DFT results

Formula  Symmetry  Case  Functional  Remark  Result
HfFeCoSi2  I-4m2  -  DFT-r2SCAN  metallic, and in good metals electrons carry most of the heat  Pugh's ratio B/G 1.74; P-wave velocity V<sub>P</sub> 6.43 km s⁻¹; transverse sound velocity 3.67 km s⁻¹; average sound velocity 4.07 km s⁻¹; Debye temperature (Θ<sub>D</sub>) 513 K; theoretical minimum κ<sub>L</sub> 1.4 W m-1 K-1
SrIn8  I4/mmm  -  DFT-r2SCAN  -  ΔE<sub>f</sub> -0.18 eV/atom
Sc<sub>2</sub>Mg<sub>2</sub>CuAgAu<sub>2</sub>  P-4m2, #115  -  DFT-r2SCAN  -  stiffness matrix element C<sub>11</sub> 157 GPa; stiffness matrix element C<sub>12</sub> 49.6 GPa; stiffness matrix element C<sub>13</sub> 81.5 GPa; stiffness matrix element C<sub>33</sub> 125 GPa; stiffness matrix element C<sub>44</sub> 54.5 GPa; stiffness matrix element C<sub>66</sub> 22.9 GPa
La<sub>3</sub>AlS<sub>6</sub>  Cmc2<sub>1</sub>, #36  -  r2SCAN+rVV10 and r2SCAN  -  Froehlich coupling parameter of the electron polaron 2.39; polaron binding energy E<sub>pol</sub> (electron) 91 meV; dimensionless Fröhlich hole–phonon coupling constant 2.49; polaron binding energy E<sub>p</sub> (holes) 94 meV; hole-polaron mass m<sub>pol</sub> 2.4 mₑ; average longitudinal optical (LO) phonon energy 37 meV
Sc<sub>3</sub>TiTa<sub>4</sub>C<sub>8</sub>  R-3m, #166  (01-12)-oriented surface, slab: large  DFT-r2SCAN  -  O adsorption energy (r2SCAN) -0.32 eV; OH adsorption energy using the regularized-restored SCAN (r²SCAN) functional -0.27 eV; difference in adsorption energy (O minus OH) at the r2SCAN level -0.04 eV
VAl3C3  P63/mmc  double counting: fixed, bands: r2scan, kelvin: 600  r2SCAN+DMFT at 600 K with a fixed double counting  -  percentage of magnetic-ion-derived states at the poorer edge of the DMFT gap E<sub>g</sub>, reported as 0 if E<sub>g</sub> is zero or set by a wide band 0.00 %
InGeO3  P-31m  -  r2SCAN shifted to the HSE06 gap  -  real part of the refractive index at 589 nm with the electric field perpendicular to c 1.92; refractive index at 589 nm for light polarized along c 2.03
W  -  -  PBEsol + SOC  -  temperature coefficient of resistivity at 300 K 0.37 % per K; volume resistivity at 77 K 0.72 μΩ cm; resistivity of a 8 nm nanowire along the most favorable of the three axes at 300 K 18 μΩ cm; electronic mean free path λ at T = 300 K weighted by contribution to the current 19 nm; transport relaxation time τ<sub>tr</sub> (Drude model, 300 K) 18 fs; Wiedemann–Franz estimate of κ<sub>e</sub> at T = 300 K 140 W m-1 K-1